{"formula": "Ba2PtSi", "sg": "Cmcm, #63", "xc": "r2SCAN meta-GGA", "shear modulus μ [GPa]": 19, "Young modulus [GPa]": 49}
{"formula": "SrMgPdSi2", "sg": "I-4m2, #119", "xc": "r2SCAN meta-GGA", "shear modulus μ [GPa]": 50.7, "Young modulus [GPa]": 126, "Poisson's ratio": 0.24, "calculated density [g/cc]": 4.61, "K [GPa]": 79.7, "universal anisotropy": 0.12}